Sc5Pd4Ag intermetallic [P4/mmm] was studied in r2SCAN, where its spectral reflectance R(λ) at 450 nm equals 23 %, its spectral reflectance R(λ) at 550 nm equals 38 %, its spectral reflectance R(λ) at 633 nm equals 57 % and its spectral reflectance R(λ) at 650 nm equals 60 %.